Calculated properties

HSE03 gives monoclinic BiBrClO4SbSr2 (Pm) (remark: doubtful: it includes the strain energy of another functional's geometry) a mixing energy relative to Sr2Sb2O4BrCl and Sr2Bi2O4BrCl in the Pm structure of -1.043 meV/atom.